HfTi2N2 (Immm), dilute Cu solute by r2SCAN meta-GGA => heat of solution of Cu 2.62 eV, heat of solution of Cu at saturation 2.71 eV, change of volume by one atom of Cu 0.4 Å³, excess of the heat at saturation over that from the element 0.09 eV